Ba2IrPtZn6 [Fm-3m, cubic], (100) slab, a half-occupied layer of Ba2Zn2 termination above IrPtZn4
functional: r2SCAN meta-GGA
electron work function: 2.68 eV

3C-AlN
functional: r2SCAN meta-GGA
bulk elastic modulus: 212 GPa
experimental value: AlN (P63mc): bulk modulus = 201 GPa

TiO2 (101) (I4_1/amd)/GeTe (11-20) (R3m) interface
functional: r²SCAN+rVV10
interfacial work of separation: 0.344 J m⁻²
shortest interfacial contact distance: 1.98 Å
potential step due to the interface dipole: 0.228 eV

N [R-3c, rhombohedral]
functional: r²SCAN+rVV10
distance between nearest nitrogen atoms: 1.09 Å

Sn3S2Se4 [P-3m1, trigonal], on the lattice of Zr3S2Se4
functional: r²SCAN+rVV10
remark: without LO-TO splitting
ω_max(Γ): 337 cm⁻¹

CaZnF4 [I41/a], Al on Zn's site, in the growth that favours it most
functional: r²SCAN with HSE06 band edges
defect formation energy of the +1 charge state for EF at the valence band edge: -4.75 eV
defect formation energy of the 0 charge state for EF at the valence band edge: 1.85 eV
defect formation energy of the -1 charge state for EF at the valence band edge: 9.24 eV

Y3CoAl3Ge2 [P-62m, hexagonal]
functional: r2SCAN meta-GGA
Y-site Vzz: 1.68 ×10²¹ V/m²
(Vxx − Vyy)/Vzz at the Y site: 0.62
Co-site Vzz: 4.26 ×10²¹ V/m²
(Vxx − Vyy)/Vzz at the Co site: 0.00
absolute value of the nuclear quadrupole coupling constant of cobalt: 43.3 MHz
highest NQR transition frequency for Co: 9.28 MHz

Sc2Rh5SnGe2 [P4/mbm, tetragonal]
functional: r2SCAN meta-GGA
product of resistivity and electron mean free path along the least favourable axis: 59.6 ×10⁻¹⁶ Ω m²

monazite PrPO4
functional: r2SCAN meta-GGA
root-mean-square displacement of Pr along one axis at 298 K: 0.067 Å
root-mean-square displacement of P along one axis at 298 K: 0.064 Å
root-mean-square displacement of O along one axis at 298 K: 0.088 Å

YSc3O6 [Ia-3, cubic], Y(Sc), in the growth that favours it most
functional: r²SCAN with HSE06 band edges
formation energy with the Fermi level at midgap: 0.12 eV

Na5Mo2F13 [C2/m, monoclinic]
functional: r²SCAN+U
electron effective mass for density of states calculations: 12 m_0
300 K effective density of conduction-band states NC: 1.1e+21 per cm³
energy offset of the next same-spin conduction band: 0.27 eV
hole effective mass: 22 m_0
mdh*: 29 m_0
300 K effective density of valence-band states NV: 3.9e+21 per cm³

Rb2Se2 [P-62m, hexagonal], electron transport
functional: r²SCAN with spin–orbit coupling
remark: The undoped crystal's own electrons and holes change the coefficient by 10 μV/K or more up to 10¹⁸ per cm³ at 900 K, and the second set's often at heavier doping and lower temperature too. Those values hang on the gap, and on giving electrons and holes the same relaxation time. r2SCAN usually makes a gap too narrow. HSE06 gives these bands a gap of 1.74 eV
thermopower at 900 K for a doping level of 1e+18 cm⁻³: -652 μV/K
thermopower at 900 K for a doping level of 1e+19 cm⁻³: -478 μV/K
thermopower at 900 K for a doping level of 1e+20 cm⁻³: -288 μV/K
thermopower at 900 K for a doping level of 1e+21 cm⁻³: -122 μV/K

V3AsTe3 [P63/m]
functional: r2SCAN meta-GGA
number of 5s electrons per tellurium atom in filled states: 1.8
band center ε_5s − E_VBM of occupied Te states: -11.24 eV
number of 5p electrons per tellurium atom in filled states: 4.4
band center ε_5p − E_VBM of occupied Te states: -2.88 eV

Ti2InN (0001) (P6_3/mmc)/LaTaO4 (100) (P2_1/c) interface, coincidence cell 3
functional: r²SCAN+rVV10
remark: this method failed a lab check: work of separation
interfacial work of separation: 2.14 J m⁻²

wurtzite GaSb [P63mc]
functional: HSE06 with spin–orbit coupling
undoped conductivity σ divided by scattering time τ at 300 K: 5.2e-05 ×10¹⁸ per Ω m s
undoped conductivity σ divided by scattering time τ at 600 K: 0.020 ×10¹⁸ per Ω m s
undoped conductivity σ divided by scattering time τ at 900 K: 0.20 ×10¹⁸ per Ω m s

ZrVP [I4/mmm]
functional: r²SCAN+D3(BJ)-ATM
formation energy: -1.25 eV atom⁻¹